Calculated properties

Q: What does r2SCAN give for TaWNb2C4 in P3m1?
A: The volume is 11 Å³/atom.

Q: What does r2SCAN give for ZnPdGaO4 in C2/m?
A: The vibrational free energy (50 K) is 64 meV/atom, the vibrational free energy (100 K) is 62 meV/atom, the vibrational free energy (200 K) is 54 meV/atom, the vibrational free energy (298 K) is 38 meV/atom, the vibrational free energy (600 K) is -48 meV/atom and the vibrational free energy (1000 K) is -219 meV/atom.

Task: estimate the r2SCAN result for Ta<sub>3</sub>Nb<sub>2</sub>Au<sub>2</sub> in P-1, #2.
Answer: reflectance (450 nm) 54 %, reflectance (550 nm) 61 %, reflectance (633 nm) 65 % and reflectance (650 nm) 65 %

Task: estimate the G0W0 with spin-orbit coupling result for Y<sub>3</sub>In<sub>5</sub>O<sub>12</sub> in Ia-3d, #230.
Answer: calculated band gap 3.9 eV

Q: What does r2SCAN give for BaRhZnIn in R3m?
A: The electrons per atom (filled shells, In 5s) is 1.5, the band centre from the Fermi level (filled shells, In 5s) is -5.50 eV, the electrons per atom (filled shells, In 5p) is 2.6 and the band centre from the Fermi level (filled shells, In 5p) is -2.33 eV.

Task: estimate the PBEsol result for Hg<sub>2</sub>WMoN<sub>4</sub> in P-6m2, #187.
Answer: calculated band gap 0.0 eV

Task: estimate the r2SCAN with HSE06 band edges result for Al on Mg's site in Mg2Mo3O8 in P63mc (site 2b at 1/3 2/3 0, in the growth that favours it most) (remark: further charges may be stable).
Answer: formation energy with Fermi level at valence band top (charge +1) -1.95 eV

Q: What does r2SCAN give for the (100) surface of Gd2US5 in Pnma (ending in half a plane of S over U, from the bulk band edges)?
A: The surface electron affinity is 3.7 eV.

Q: What does HSE06 give for the V 2p3/2 core level of MgV<sub>2</sub>O<sub>4</sub> in I4<sub>1</sub>/a, #88?
A: The binding energy from the valence band top is 511.13 eV.

Q: What does r2SCAN+rVV10 with HSE06 band edges give for a vacancy on the Hg sublattice in Na<sub>4</sub>HgP<sub>2</sub> in R-3m, #166?
A: The emission width at 300 K (electron capture at charge +1) is 0.34 eV.

Q: What does HSE06 give for KFeRhSe<sub>3</sub> in P-1, #2?
A: The calculated least direct gap is 1.61 eV.

Task: estimate the r2SCAN result for Ti<sub>5</sub>Al<sub>2</sub>C<sub>3</sub> MAX phase (at a temperature of 600 K).
Answer: cubic forces at classical thermal displacements percent of harmonic 17, four phonon percent of heat carrying phonons scattering 19 and tunnelling percent of conductivity 2